DFT results

| crystal | space group | functional | lowest optical phonon at the zone centre (negative if imaginary) [cm⁻¹] | resistivity from phonons at 300 K (in the basal plane) [μΩ cm] | resistivity from phonons at 300 K (along c) [μΩ cm] | electron-phonon coupling constant λ | electrons' mean free path at 300 K [nm] |
|---|---|---|---|---|---|---|---|
| MoVRuC | P-3m1 | DFT-PBEsol | 61.56 | 33.66 | 46.15 | 0.629 | 2.733 |